Calculated properties

At the r²SCAN+rVV10 and r²SCAN level, ordered W0.75Mo0.25SeS [P3m1] shows an elastic stiffness constant C11 of 225 GPa, an elastic stiffness constant C12 of 51.0 GPa, an elastic stiffness constant C13 of 10.8 GPa, an elastic stiffness constant C33 of 48.4 GPa, an elastic stiffness constant C44 of 15.7 GPa and an elastic stiffness constant C14 of -0.1 GPa.

According to DFT (r2SCAN), Mn3RhS6 [R-3] has an elastic stiffness constant C15 of -8.3 GPa.

At the DFT (r2SCAN) level, Rh3AuAl4 [P4/mmm] shows an elastic stiffness constant C11 of 310 GPa, an elastic stiffness constant C12 of 135 GPa, an elastic stiffness constant C13 of 147 GPa, an elastic stiffness constant C33 of 243 GPa, an elastic stiffness constant C44 of 89.9 GPa and an elastic stiffness constant C66 of 97.8 GPa.

At the r²SCAN+rVV10 level, tristrontium diantimonide [P-3m1] shows an elastic stiffness constant C11 of 59.1 GPa, an elastic stiffness constant C12 of 26.6 GPa, an elastic stiffness constant C13 of 24.8 GPa, an elastic stiffness constant C33 of 33.1 GPa, an elastic stiffness constant C44 of 22.9 GPa and an elastic stiffness constant C14 of -5.0 GPa.

According to DFT (r2SCAN), BiCuPdS3 [P2_12_12_1] has an elastic stiffness constant C11 of 63.6 GPa, an elastic stiffness constant C12 of 45.7 GPa, an elastic stiffness constant C13 of 54.0 GPa, an elastic stiffness constant C22 of 93.4 GPa, an elastic stiffness constant C23 of 52.9 GPa and an elastic stiffness constant C33 of 102 GPa.

According to r²SCAN+rVV10, ordered Ba0.5Sr0.5AuBi [P-3m1] has an elastic stiffness constant C11 of 113 GPa, an elastic stiffness constant C12 of 54.8 GPa, an elastic stiffness constant C13 of 21.4 GPa, an elastic stiffness constant C33 of 55.3 GPa, an elastic stiffness constant C44 of 23.7 GPa and an elastic stiffness constant C14 of 5.2 GPa.

According to DFT (r2SCAN), Sc4Pt5Al [P4/mmm] has an elastic stiffness constant C11 of 200 GPa, an elastic stiffness constant C12 of 138 GPa, an elastic stiffness constant C13 of 130 GPa, an elastic stiffness constant C33 of 235 GPa, an elastic stiffness constant C44 of 58.3 GPa and an elastic stiffness constant C66 of 63.7 GPa.

According to DFT (r2SCAN), Y3Pt12Al [P4/mmm] has an elastic stiffness constant C11 of 269 GPa, an elastic stiffness constant C12 of 160 GPa, an elastic stiffness constant C13 of 161 GPa, an elastic stiffness constant C33 of 274 GPa, an elastic stiffness constant C44 of 91.6 GPa and an elastic stiffness constant C66 of 84.6 GPa.

According to DFT (r2SCAN), Ca3Ag2InAl6 [R-3m] has an elastic stiffness constant C11 of 116 GPa, an elastic stiffness constant C12 of 36.1 GPa, an elastic stiffness constant C13 of 40.2 GPa, an elastic stiffness constant C33 of 130 GPa, an elastic stiffness constant C44 of 41.4 GPa and an elastic stiffness constant C14 of -4.6 GPa.

At the r²SCAN+rVV10 level, C18H28Cl4N4O10S2Zn [P-1] shows an elastic stiffness constant C11 of 24.8 GPa, an elastic stiffness constant C12 of 13.9 GPa, an elastic stiffness constant C13 of 10.5 GPa, an elastic stiffness constant C22 of 20.0 GPa, an elastic stiffness constant C23 of 15.0 GPa and an elastic stiffness constant C33 of 24.9 GPa.

According to r²SCAN+rVV10, bayerite ATH has an elastic stiffness constant C11 of 98.9 GPa, an elastic stiffness constant C12 of 8.6 GPa, an elastic stiffness constant C13 of 31.1 GPa, an elastic stiffness constant C22 of 181 GPa, an elastic stiffness constant C23 of 49.3 GPa and an elastic stiffness constant C33 of 146 GPa.

According to DFT (r2SCAN), LaRuGa2 [Pnma] has an elastic stiffness constant C11 of 177 GPa, an elastic stiffness constant C12 of 74.3 GPa, an elastic stiffness constant C13 of 82.7 GPa, an elastic stiffness constant C22 of 157 GPa, an elastic stiffness constant C23 of 76.6 GPa and an elastic stiffness constant C33 of 138 GPa.

At the r²SCAN+rVV10 level, C17H11NdO11 [P-1] shows an elastic stiffness constant C44 of 14.4 GPa, an elastic stiffness constant C55 of 27.2 GPa, an elastic stiffness constant C66 of 18.2 GPa, an elastic stiffness constant C14 of -1.3 GPa, an elastic stiffness constant C15 of -5.9 GPa and an elastic stiffness constant C16 of 9.2 GPa.

According to DFT (r2SCAN), CaAl3Si [I4mm] has an elastic stiffness constant C11 of 70.4 GPa, an elastic stiffness constant C12 of 50.7 GPa, an elastic stiffness constant C13 of 61.3 GPa, an elastic stiffness constant C33 of 117 GPa, an elastic stiffness constant C44 of 29.2 GPa and an elastic stiffness constant C66 of 20.3 GPa.

According to r²SCAN+rVV10, ZnC2H6 [P2_1/c] has an elastic stiffness constant C44 of 10.5 GPa, an elastic stiffness constant C55 of 5.6 GPa, an elastic stiffness constant C66 of 5.3 GPa, an elastic stiffness constant C15 of -0.2 GPa, an elastic stiffness constant C25 of -0.7 GPa and an elastic stiffness constant C35 of -1.1 GPa.

According to DFT (r2SCAN), Gd2Te4O11 [C2/c] has an elastic stiffness constant C11 of 156 GPa, an elastic stiffness constant C12 of 34.1 GPa, an elastic stiffness constant C13 of 40.2 GPa, an elastic stiffness constant C22 of 115 GPa, an elastic stiffness constant C23 of 42.7 GPa and an elastic stiffness constant C33 of 76.1 GPa.

At the r²SCAN+rVV10 level, C32H30CoN2O10 [P-1] shows an elastic stiffness constant C45 of -1.6 GPa, an elastic stiffness constant C46 of 1.2 GPa and an elastic stiffness constant C56 of 0.4 GPa.

At the DFT (r2SCAN) level, Sr2Pt2In [C2/c] shows an elastic stiffness constant C11 of 105 GPa, an elastic stiffness constant C12 of 43.1 GPa, an elastic stiffness constant C13 of 58.8 GPa, an elastic stiffness constant C22 of 98.3 GPa, an elastic stiffness constant C23 of 47.0 GPa and an elastic stiffness constant C33 of 112 GPa.

At the DFT (r2SCAN) level, YZr4S8 [R-3m] shows an elastic stiffness constant C11 of 147 GPa, an elastic stiffness constant C12 of 33.6 GPa, an elastic stiffness constant C13 of 33.8 GPa, an elastic stiffness constant C33 of 78.6 GPa, an elastic stiffness constant C44 of 37.0 GPa and an elastic stiffness constant C14 of -12.9 GPa.

According to DFT (r2SCAN), La4NiRh [P2_1/m] has an elastic stiffness constant C11 of 57.4 GPa, an elastic stiffness constant C12 of 21.5 GPa, an elastic stiffness constant C13 of 36.4 GPa, an elastic stiffness constant C22 of 52.7 GPa, an elastic stiffness constant C23 of 24.6 GPa and an elastic stiffness constant C33 of 89.9 GPa.

At the r²SCAN+rVV10 level, CuGa2AsTe2 [I-4m2] shows an elastic stiffness constant C11 of 113 GPa, an elastic stiffness constant C12 of 27.0 GPa, an elastic stiffness constant C13 of 48.3 GPa, an elastic stiffness constant C33 of 92.8 GPa, an elastic stiffness constant C44 of 42.6 GPa and an elastic stiffness constant C66 of 22.0 GPa.

At the r²SCAN+rVV10 level, C12H16FeN2O8 [C2/m] shows an elastic stiffness constant C11 of 25.3 GPa, an elastic stiffness constant C12 of 9.4 GPa, an elastic stiffness constant C13 of 20.3 GPa, an elastic stiffness constant C22 of 26.7 GPa, an elastic stiffness constant C23 of 17.7 GPa and an elastic stiffness constant C33 of 61.7 GPa.

According to r²SCAN+rVV10, Sr2SnS4 [Pnma] has an elastic stiffness constant C11 of 41.1 GPa, an elastic stiffness constant C12 of 31.8 GPa, an elastic stiffness constant C13 of 28.2 GPa, an elastic stiffness constant C22 of 55.9 GPa, an elastic stiffness constant C23 of 32.1 GPa and an elastic stiffness constant C33 of 71.1 GPa.

According to DFT (r2SCAN), Nb6PtIn [Pm-3] has an elastic stiffness constant C11 of 318 GPa, an elastic stiffness constant C12 of 121 GPa and an elastic stiffness constant C44 of 58.4 GPa.